DFT results

| Crystal | Space group | Case | Theory | Remark | Defect formation energy [eV] |
|---|---|---|---|---|---|
| Rb2KPdF6 | I4/m | neutral Rb vacancy, 30-atom cell, from the pure elements | r²SCAN+rVV10 | - | 4.04 |
| ZrCoNiZn | F-43m | neutral Ni-on-Co antisite, 32-atom cell, from the pure elements | DFT-HSE06 | doubtful: it includes the strain energy of another functional's geometry | -6.96 |
| La2Ir2O7 | Fd-3m | point defect Va_O^{×}, at (0.42, 0.12, 0.12), Wyckoff 48f, μ_O at the O-rich limit | DFT-r2SCAN | - | 4.07 |
| Cd4S3Se | P-4m2 | point defect Va_S^{×} (site 2 of 2), 32-atom simulation cell, with respect to the elemental phases | PET-OMat-S (machine-learned potential) | - | 2.69 |
| Pt3SeS3Te2 | P3m1 | point defect Va_Te^{×} (site 2 of 2), 36-atom simulation cell, with respect to the elemental phases | PET-MAD-S 1.6 (machine-learned potential) | doubtful: it includes the strain energy of another functional's geometry | 1.72 |
| In4PAs2Sb | I-4 | neutral As interstitial, 32-atom cell, from the pure elements | DFT-r2SCAN | - | 2.62 |
| Li2PbGeSe4 | I-42m | point defect Se_Pb^{×}, 32-atom simulation cell, with respect to the elemental phases | DFT (LDA) | doubtful: it includes the strain energy of another functional's geometry | 1.80 |
| GeAs4Te7 | P-3m1 | point defect Va_Te^{×}, at the Te-rich extreme | r²SCAN+D4 | - | 0.89 |